{"formula": "AlLiPoTe", "sg": "I212121, No. 24", "xc": "HSEsol", "unit cell volume (16 atoms) [Å³]": 489.3}
{"formula": "Ru2WVTa4", "sg": "I4/mmm, No. 139", "xc": "r2SCAN+rVV10", "unit cell volume (16 atoms) [Å³]": 252.5}
{"formula": "Hf2S3Te", "sg": "P3m1", "xc": "r2SCAN+D3(BJ)", "unit cell volume [Å³]": 146.0, "number of atoms in the cell": 6, "volume per atom [Å³]": 24.33}
{"formula": "Mo2NbTa", "sg": "P2/m, No. 10", "xc": "PET-MAD-S 1.6 (machine-learned potential)", "conventional cell volume [Å³]": 67.09, "number of formula units Z": 1}